First-principles data

We ran r²SCAN on Ti3PtZn2 in P4mm and found that its energy above the convex hull is 84 meV/atom, its cohesion energy is 4.25 eV per atom, its N(EF) is 0.54 per eV per atom, its unrenormalized Sommerfeld coefficient γ0 is 7.68 mJ/(mol K²), its volumetric mass density is 8.35 g/cm³ and its formation energy per atom including spin-orbit coupling is -0.461 eV per atom.